compound & symmetry & expt. & theory & result \\
\hline
half-Heusler ErNiSb & F-43m & - & DFT (r2SCAN) & isochoric heat capacity (50 K) 24.6 J/(mol K); isochoric heat capacity (100 K) 53.1 J/(mol K); isochoric heat capacity (200 K) 68.4 J/(mol K); isochoric heat capacity (298 K) 71.7 J/(mol K); isochoric heat capacity (600 K) 74.1 J/(mol K); isochoric heat capacity (1000 K) 74.7 J/(mol K) \\
BaLi2SiSe4 & I-42m & - & r2SCAN+rVV10 & isochoric heat capacity (50 K) 63.2 J/(mol K); isochoric heat capacity (100 K) 117.6 J/(mol K); isochoric heat capacity (200 K) 164.8 J/(mol K); isochoric heat capacity (298 K) 181.6 J/(mol K); isochoric heat capacity (600 K) 194.4 J/(mol K); isochoric heat capacity (1000 K) 197.6 J/(mol K) \\
manganese(II) hexafluoroarsenate (Mn(AsF6)2) & P-1 & - & r2SCAN+U+rVV10 & isochoric heat capacity (50 K) 66 J/(mol K); isochoric heat capacity (100 K) 134 J/(mol K); isochoric heat capacity (200 K) 234 J/(mol K); isochoric heat capacity (298 K) 290 J/(mol K); isochoric heat capacity (600 K) 348 J/(mol K); isochoric heat capacity (1000 K) 364 J/(mol K) \\
Er2Cs3Br9 & R-3c & - & r2SCAN+rVV10 & isochoric heat capacity (50 K) 220 J/(mol K); isochoric heat capacity (100 K) 298 J/(mol K); isochoric heat capacity (200 K) 335 J/(mol K); isochoric heat capacity (298 K) 342 J/(mol K); isochoric heat capacity (600 K) 347 J/(mol K); isochoric heat capacity (1000 K) 349 J/(mol K) \\
beta-Na2S2 & P63/mmc & - & DFT (r2SCAN) & isochoric heat capacity (50 K) 27.2 J/(mol K); isochoric heat capacity (100 K) 62.0 J/(mol K); isochoric heat capacity (200 K) 85.6 J/(mol K); isochoric heat capacity (298 K) 92.8 J/(mol K); isochoric heat capacity (600 K) 98.0 J/(mol K); isochoric heat capacity (1000 K) 99.2 J/(mol K) \\
BiCa2F & P2_1/c & - & r2SCAN+rVV10 & isochoric heat capacity (50 K) 34.0 J/(mol K); isochoric heat capacity (100 K) 62.4 J/(mol K); isochoric heat capacity (200 K) 85.6 J/(mol K); isochoric heat capacity (298 K) 92.8 J/(mol K); isochoric heat capacity (600 K) 98.0 J/(mol K); isochoric heat capacity (1000 K) 99.2 J/(mol K) \\
CrAsSe4 & C2/m & - & r2SCAN+rVV10 & isochoric heat capacity (50 K) 47.4 J/(mol K); isochoric heat capacity (100 K) 100.8 J/(mol K); isochoric heat capacity (200 K) 133.8 J/(mol K); isochoric heat capacity (298 K) 142.2 J/(mol K); isochoric heat capacity (600 K) 147.6 J/(mol K); isochoric heat capacity (1000 K) 148.8 J/(mol K) \\
CrPSeS3 & C2/m & - & r2SCAN+rVV10 & isochoric heat capacity (50 K) 27.6 J/(mol K); isochoric heat capacity (100 K) 67.2 J/(mol K); isochoric heat capacity (200 K) 111.0 J/(mol K); isochoric heat capacity (298 K) 128.4 J/(mol K); isochoric heat capacity (600 K) 143.4 J/(mol K); isochoric heat capacity (1000 K) 147.6 J/(mol K) \\
In4Sn3O12 & P1 & - & DFT (r2SCAN) & isochoric heat capacity (50 K) 59 J/(mol K); isochoric heat capacity (100 K) 154 J/(mol K); isochoric heat capacity (200 K) 293 J/(mol K); isochoric heat capacity (298 K) 367 J/(mol K); isochoric heat capacity (600 K) 441 J/(mol K); isochoric heat capacity (1000 K) 462 J/(mol K) \\
Hf5Si3 & P6_3/mcm & - & DFT (r2SCAN) & isochoric heat capacity (50 K) 54.4 J/(mol K); isochoric heat capacity (100 K) 115.2 J/(mol K); isochoric heat capacity (200 K) 165.6 J/(mol K); isochoric heat capacity (298 K) 182.4 J/(mol K); isochoric heat capacity (600 K) 195.2 J/(mol K); isochoric heat capacity (1000 K) 197.6 J/(mol K) \\
silicon oxide phosphate (Si5O(PO4)6) & R-3 & - & DFT (r2SCAN) & isochoric heat capacity (50 K) 40 J/(mol K); isochoric heat capacity (100 K) 148 J/(mol K); isochoric heat capacity (200 K) 364 J/(mol K); isochoric heat capacity (298 K) 515 J/(mol K); isochoric heat capacity (600 K) 742 J/(mol K); isochoric heat capacity (1000 K) 832 J/(mol K) \\
ordered Cs1.5Rb0.5KBi & P3m1 & - & r2SCAN+rVV10 & isochoric heat capacity (50 K) 78.0 J/(mol K); isochoric heat capacity (100 K) 93.2 J/(mol K); isochoric heat capacity (200 K) 98.0 J/(mol K); isochoric heat capacity (298 K) 98.8 J/(mol K); isochoric heat capacity (600 K) 99.6 J/(mol K); isochoric heat capacity (1000 K) 99.6 J/(mol K) \\
α-BiB3O6 & C2 & heat capacity 169 J/(mol K) (323 K) & DFT (r2SCAN) & isochoric heat capacity (50 K) 27 J/(mol K); isochoric heat capacity (100 K) 59 J/(mol K); isochoric heat capacity (200 K) 105 J/(mol K); isochoric heat capacity (298 K) 141 J/(mol K); isochoric heat capacity (600 K) 202 J/(mol K); isochoric heat capacity (1000 K) 229 J/(mol K) \\
B2AsP & I-42d & - & DFT (r2SCAN) & isochoric heat capacity (50 K) 3.6 J/(mol K); isochoric heat capacity (100 K) 18.0 J/(mol K); isochoric heat capacity (200 K) 44.0 J/(mol K); isochoric heat capacity (298 K) 62.8 J/(mol K); isochoric heat capacity (600 K) 87.2 J/(mol K); isochoric heat capacity (1000 K) 94.8 J/(mol K) \\
ZrMnSe3 & P2_1/m & - & r2SCAN+rVV10 & isochoric heat capacity (50 K) 44.0 J/(mol K); isochoric heat capacity (100 K) 87.5 J/(mol K); isochoric heat capacity (200 K) 113.0 J/(mol K); isochoric heat capacity (298 K) 119.5 J/(mol K); isochoric heat capacity (600 K) 123.5 J/(mol K); isochoric heat capacity (1000 K) 124.0 J/(mol K) \\
Ba4NaSb3O12 & Im-3m & - & DFT (r2SCAN) & isochoric heat capacity (50 K) 88 J/(mol K); isochoric heat capacity (100 K) 210 J/(mol K); isochoric heat capacity (200 K) 346 J/(mol K); isochoric heat capacity (298 K) 408 J/(mol K); isochoric heat capacity (600 K) 470 J/(mol K); isochoric heat capacity (1000 K) 488 J/(mol K) \\
perovskite calcium manganate (CaMnO3) & Pnma & - & r2SCAN+U & isochoric heat capacity (50 K) 7.0 J/(mol K); isochoric heat capacity (100 K) 31.5 J/(mol K); isochoric heat capacity (200 K) 73.5 J/(mol K); isochoric heat capacity (298 K) 95.0 J/(mol K); isochoric heat capacity (600 K) 115.5 J/(mol K); isochoric heat capacity (1000 K) 121.5 J/(mol K) \\
potassium gallium hydride (KGaH4) & Pnma & - & DFT (r2SCAN) & isochoric heat capacity (50 K) 31.8 J/(mol K); isochoric heat capacity (100 K) 49.8 J/(mol K); isochoric heat capacity (200 K) 69.6 J/(mol K); isochoric heat capacity (298 K) 84.0 J/(mol K); isochoric heat capacity (600 K) 112.8 J/(mol K); isochoric heat capacity (1000 K) 130.8 J/(mol K) \\
orthorhombic Al6Mn & - & - & DFT (r2SCAN) & isochoric heat capacity (50 K) 19.6 J/(mol K); isochoric heat capacity (100 K) 72.1 J/(mol K); isochoric heat capacity (200 K) 133.0 J/(mol K); isochoric heat capacity (298 K) 153.3 J/(mol K); isochoric heat capacity (600 K) 168.7 J/(mol K); isochoric heat capacity (1000 K) 172.2 J/(mol K) \\
Bi8Se7 & P-3m1 & - & r2SCAN+rVV10 & isochoric heat capacity (50 K) 214 J/(mol K); isochoric heat capacity (100 K) 316 J/(mol K); isochoric heat capacity (200 K) 358 J/(mol K); isochoric heat capacity (298 K) 368 J/(mol K); isochoric heat capacity (600 K) 372 J/(mol K); isochoric heat capacity (1000 K) 374 J/(mol K) \\
ordered Hf0.5Zr0.5Se0.5S2.5 & Pm & - & r2SCAN+rVV10 & isochoric heat capacity (50 K) 20.8 J/(mol K); isochoric heat capacity (100 K) 50.4 J/(mol K); isochoric heat capacity (200 K) 79.6 J/(mol K); isochoric heat capacity (298 K) 89.2 J/(mol K); isochoric heat capacity (600 K) 96.8 J/(mol K); isochoric heat capacity (1000 K) 98.8 J/(mol K) \\
Ni2MgAsO6 & P1 & - & r2SCAN+U & isochoric heat capacity (50 K) 11 J/(mol K); isochoric heat capacity (100 K) 51 J/(mol K); isochoric heat capacity (200 K) 132 J/(mol K); isochoric heat capacity (298 K) 179 J/(mol K); isochoric heat capacity (600 K) 228 J/(mol K); isochoric heat capacity (1000 K) 241 J/(mol K) \\
double perovskite lanthanum magnesium titanate (La2MgTiO6) & - & - & DFT (r2SCAN) & isochoric heat capacity (50 K) 31 J/(mol K); isochoric heat capacity (100 K) 82 J/(mol K); isochoric heat capacity (200 K) 159 J/(mol K); isochoric heat capacity (298 K) 198 J/(mol K); isochoric heat capacity (600 K) 234 J/(mol K); isochoric heat capacity (1000 K) 244 J/(mol K) \\
silver(I) oxalate (AgCO2) & P2_1/c & - & DFT (r2SCAN) & isochoric heat capacity (50 K) 0.71 k_B per atom; isochoric heat capacity (100 K) 1.24 k_B per atom; isochoric heat capacity (200 K) 1.71 k_B per atom; isochoric heat capacity (298 K) 2.00 k_B per atom; isochoric heat capacity (600 K) 2.51 k_B per atom; isochoric heat capacity (1000 K) 2.78 k_B per atom \\